DFT results

formula, space group, theory, remark, result
Ra3Ti2O7, "Fmm2, no. 42", HSE, -, volume of the conventional unit cell 738.7 Å³; number of atoms in the cell 48; volume per atom 15.39 Å³
BeCaO2, "I-42d, no. 122", GGA-PBEsol, -, unit cell volume (Z = 4) 161.0 Å³
RuRhAs2, "Pmn21, no. 31", GGA-PBEsol, -, unit cell volume (Z = 2) 120.9 Å³
beta-MgCl2, -, CHGNet 0.3.0+D3(BJ) (machine-learned potential), -, cell volume V 66.78 Å³; number of atoms in the cell 3
NiSb2Te5, "C2/m, no. 12", r2SCAN+rVV10, -, conventional cell volume 4645 Å³; number of atoms in the cell 160
Sn2Si5Ge, Pm, PET-OMAD-S (machine-learned potential), -, conventional cell volume 189.0 Å³; number of formula units Z 1; volume per atom 23.63 Å³
Ti3N2O3, Cmc21, GGA-PBEsol, -, unit cell volume (32 atoms) 363.5 Å³; volume per atom 11.36 Å³
CH3PCl3, "P1, no. 1", r2SCAN+D4, -, cell volume 302.2 Å³; number of atoms in the cell 16; volume per atom 18.89 Å³
NpPd2Si2, I4/mmm, MACE-MPA-0 (machine-learned potential), not the ground state, unit-cell volume (Z = 2) 171.9 Å³
Ir2GeSi, "P21, no. 4", PET-OMat-S (machine-learned potential), -, unit cell volume 114.5 Å³; number of formula units Z 2
Cu3Mg2TaO6, "C2/m, no. 12", r²SCAN, -, conventional cell volume 282.5 Å³; number of formula units Z 2
Sc4Ru5Al, "P4/mmm, no. 123", r²SCAN, -, cell volume V 157.0 Å³; number of atoms in the cell 10
CoTe, "P4/nmm, no. 129", r2SCAN+rVV10, -, unit cell volume (Z = 2) 87.92 Å³
HfNi6Sb, "P4/mmm, no. 123", TM, -, unit cell volume (Z = 1) 99.24 Å³
LaY2Si, "R-3m, no. 166", r²SCAN, -, volume of the unit cell (hexagonal axes) 398.8 Å³; number of formula units Z 3
FeBe3, Pmmn, r²SCAN, -, unit cell volume (8 atoms) 66.08 Å³